{"formula": "ScAlO₃ (scandium aluminate)", "sg": "R3̄, #148", "case": "at 600 K", "xc": "DFT-r2SCAN", "frequency below which heat is carried (50%) [cm-1]": 117, "frequency below which heat is carried (90%) [cm-1]": 359}